With r2SCAN, we obtain for Y2Be2ZrO7 [P-421m] a formation energy of -3.42 eV/atom. Calculations on KYPt2 [Pmmn] with r2SCAN yield a net magnetic moment of 0.00 μB/atom. Calculations on PtCu2Al [I-4m2] with PBEsol yield a bulk modulus of 187 GPa. With r2SCAN, we obtain for LaO<sub>6</sub>Sc<sub>3</sub> [P6<sub>3</sub>/mmc] a volume of 12.7 Å³/atom. With HISS, we obtain for the (001) facet of Ca<sub>2</sub>O<sub>4</sub>Si [C2/c] (film thickness 8.9 Å) a surface ionization energy of 8.21 eV. Calculations on a vertical PtSeTe/WSeS heterostructure of monolayers with HSE06 with r2SCAN's spin-orbit shift yield a calculated lower sheet's gap of 1.904 eV and a calculated upper sheet's gap of 1.131 eV. Calculations on Hg<sub>2</sub>Mg<sub>2</sub>O<sub>6</sub>Ru [C2/m] with r2SCAN yield an energy above hull of 44 meV/atom, a cohesive energy of 4.03 eV/atom, a density of 7.19 g/cm³ and a formation energy with spin-orbit coupling of -1.517 eV/atom. Calculations on Fm-3m ZrC(100) on Aea2 Si2CN4(100) with r2SCAN+rVV10 (remark: this method failed a lab check: work of separation) yield a work of separation of 1.95 J/m².